Calculated properties

When Fr₃P₂Cl₉ in P3̄m1, trigonal is calculated with r2SCAN+rVV10, the splitting of the top two valence bands is 1.35 eV.

When Rb₂CaF₄ in I4/mmm, tetragonal is calculated with r²SCAN, the splitting of the top two valence bands is 0.00 eV.